Crystal & Symmetry & Method & Result \\
\hline
FePt$_{6}$In & No. 123 & r2SCAN & average atomic basin volume of iron from Bader analysis 9.5 Å^3; average atomic basin volume of platinum from Bader analysis 16.9 Å^3; average atomic basin volume of indium from Bader analysis 12.8 Å^3 \\
Sc$_{3}$ZrIn$_{4}$ & No. 51 & r2SCAN & average atomic basin volume of scandium from Bader analysis 13.7 Å^3; average atomic basin volume of zirconium from Bader analysis 20.1 Å^3; average atomic basin volume of indium from Bader analysis 29.2 Å^3 \\
LiNpSb$_{2}$O$_{8}$ & No. 65 & r2SCAN+U & average atomic basin volume of lithium from Bader analysis 3.2 Å^3; average atomic basin volume of neptunium from Bader analysis 15.1 Å^3; average atomic basin volume of antimony from Bader analysis 9.2 Å^3; average atomic basin volume of oxygen from Bader analysis 14.2 Å^3 \\
Fr$_{2}$SiTe$_{3}$ & No. 12 & r2SCAN+rVV10 & average atomic basin volume of francium from Bader analysis 46.4 Å^3; average atomic basin volume of silicon from Bader analysis 16.4 Å^3; average atomic basin volume of tellurium from Bader analysis 53.6 Å^3 \\
Rh$_{2}$PtSn$_{4}$ & No. 166 & r2SCAN & average atomic basin volume of rhodium from Bader analysis 20.0 Å^3; average atomic basin volume of platinum from Bader analysis 22.9 Å^3; average atomic basin volume of tin from Bader analysis 19.9 Å^3 \\
YMnCoC$_{2}$ & No. 119 & r2SCAN & average atomic basin volume of yttrium from Bader analysis 14.4 Å^3; average atomic basin volume of manganese from Bader analysis 9.1 Å^3; average atomic basin volume of cobalt from Bader analysis 9.8 Å^3; average atomic basin volume of carbon from Bader analysis 12.0 Å^3 \\
CrNi6Ir & I4/mmm & r2SCAN & average atomic basin volume of chromium from Bader analysis 9.1 Å^3; average atomic basin volume of nickel from Bader analysis 10.7 Å^3; average atomic basin volume of iridium from Bader analysis 16.8 Å^3 \\
MgNbMoO$_{6}$ & No. 102 & r2SCAN+U & average atomic basin volume of magnesium from Bader analysis 4.7 Å^3; average atomic basin volume of niobium from Bader analysis 9.0 Å^3; average atomic basin volume of molybdenum from Bader analysis 9.4 Å^3; average atomic basin volume of oxygen from Bader analysis 13.0 Å^3 \\
C$_{17}$H$_{15}$N$_{2}$O$_{2}$ & No. 9 & r2SCAN+rVV10 & average atomic basin volume of carbon from Bader analysis 10.4 Å^3; average atomic basin volume of hydrogen from Bader analysis 5.9 Å^3; average atomic basin volume of oxygen from Bader analysis 15.3 Å^3; average atomic basin volume of nitrogen from Bader analysis 10.2 Å^3 \\
Cs$_{2}$TlMo$_{3}$F$_{12}$ & No. 12 & r2SCAN+U & average atomic basin volume of cesium from Bader analysis 39.0 Å^3; average atomic basin volume of thallium from Bader analysis 28.9 Å^3; average atomic basin volume of molybdenum from Bader analysis 12.9 Å^3; average atomic basin volume of fluorine from Bader analysis 16.1 Å^3 \\
RbTlSn$_{2}$Br$_{6}$ & No. 15 & r2SCAN+rVV10 & average atomic basin volume of rubidium from Bader analysis 29.1 Å^3; average atomic basin volume of thallium from Bader analysis 33.1 Å^3; average atomic basin volume of tin from Bader analysis 27.6 Å^3; average atomic basin volume of bromine from Bader analysis 39.1 Å^3 \\
Ca$_{8}$ZnGa$_{2}$ & No. 12 & r2SCAN & average atomic basin volume of calcium from Bader analysis 19.2 Å^3; average atomic basin volume of zinc from Bader analysis 67.7 Å^3; average atomic basin volume of gallium from Bader analysis 60.2 Å^3 \\
Hf5Co4 & C2/m & r2SCAN & average atomic basin volume of hafnium from Bader analysis 15.2 Å^3; average atomic basin volume of cobalt from Bader analysis 18.2 Å^3 \\
Ba$_{2}$Zn$_{4}$InGe$_{3}$ & No. 115 & r2SCAN & average atomic basin volume of barium from Bader analysis 25.9 Å^3; average atomic basin volume of zinc from Bader analysis 17.7 Å^3; average atomic basin volume of indium from Bader analysis 25.0 Å^3; average atomic basin volume of germanium from Bader analysis 25.5 Å^3 \\
Y$_{2}$PtAu & No. 38 & r2SCAN & average atomic basin volume of yttrium from Bader analysis 15.6 Å^3; average atomic basin volume of platinum from Bader analysis 30.9 Å^3; average atomic basin volume of gold from Bader analysis 29.8 Å^3 \\
Ba$_{2}$Mg$_{9}$Al$_{3}$ & No. 15 & r2SCAN & average atomic basin volume of barium from Bader analysis 30.2 Å^3; average atomic basin volume of magnesium from Bader analysis 13.5 Å^3; average atomic basin volume of aluminum from Bader analysis 54.4 Å^3 \\
marcasite iron(II) disulfide & - & r2SCAN & average atomic basin volume of iron from Bader analysis 9.1 Å^3; average atomic basin volume of sulfur from Bader analysis 15.7 Å^3 \\
ordered Na$_{0.75}$Li$_{0.25}$I & No. 65 & r2SCAN+rVV10 & average atomic basin volume of sodium from Bader analysis 10.0 Å^3; average atomic basin volume of lithium from Bader analysis 4.5 Å^3; average atomic basin volume of iodine from Bader analysis 53.8 Å^3 \\
YAgGa2Al2 & P-3m1 & r2SCAN & average atomic basin volume of yttrium from Bader analysis 16.1 Å^3; average atomic basin volume of silver from Bader analysis 21.1 Å^3; average atomic basin volume of gallium from Bader analysis 25.2 Å^3; average atomic basin volume of aluminum from Bader analysis 11.7 Å^3 \\
C17H19NO2S & Cc & r2SCAN+rVV10 & average atomic basin volume of carbon from Bader analysis 9.7 Å^3; average atomic basin volume of hydrogen from Bader analysis 6.1 Å^3; average atomic basin volume of oxygen from Bader analysis 18.3 Å^3; average atomic basin volume of nitrogen from Bader analysis 10.7 Å^3; average atomic basin volume of sulfur from Bader analysis 25.5 Å^3 \\
barium orthotellurate (Ba$_{3}$TeO$_{6}$) & No. 14 & r2SCAN & average atomic basin volume of barium from Bader analysis 23.9 Å^3; average atomic basin volume of tellurium from Bader analysis 8.6 Å^3; average atomic basin volume of oxygen from Bader analysis 15.1 Å^3 \\
RhPdAl$_{2}$ & No. 123 & r2SCAN & average atomic basin volume of rhodium from Bader analysis 22.5 Å^3; average atomic basin volume of palladium from Bader analysis 20.9 Å^3; average atomic basin volume of aluminum from Bader analysis 5.8 Å^3 \\
Cs$_{2}$ReBrCl$_{5}$ & No. 107 & r2SCAN+rVV10 & average atomic basin volume of cesium from Bader analysis 35.3 Å^3; average atomic basin volume of rhenium from Bader analysis 13.6 Å^3; average atomic basin volume of bromine from Bader analysis 34.0 Å^3; average atomic basin volume of chlorine from Bader analysis 30.1 Å^3 \\
Sr$_{2}$MgMoN$_{4}$ & No. 59 & r2SCAN & average atomic basin volume of strontium from Bader analysis 18.0 Å^3; average atomic basin volume of magnesium from Bader analysis 5.7 Å^3; average atomic basin volume of molybdenum from Bader analysis 12.1 Å^3; average atomic basin volume of nitrogen from Bader analysis 18.8 Å^3 \\